Calculated properties

We ran r2SCAN on Pb2TeCl2 (P-3m1) and found that its lowest zone-center optical phonon frequency (negative if imaginary) is 41.60 cm⁻¹.
When Rh5TaSc2B2 (P4/mbm) is calculated with r2SCAN, the absorption cross section per unit volume of a small sphere in water from 400 to 700 nm is 11 μm²/μm³ and the absorption cross section per unit volume of a small sphere in water from 700 to 1350 nm is 5.5 μm²/μm³.
We ran HSE06 on double perovskite barium neodymium niobate and found that its high-frequency dielectric constant is 4.24, its index of refraction is 2.06, its birefringence is 0.017, its electronic zero-frequency reflectivity R(0) is 0.120 and its α_el is 19.7 Å³ per formula unit.
We ran PET-OMAD-S+D3(BJ) (machine-learned potential) on ordered Hg0.6Zn0.4Te (I-4m2) (+2.4% axial strain along [001] at fixed cross-section) and found that its lowest zone-center optical phonon frequency (negative if imaginary) is 17.16 cm⁻¹.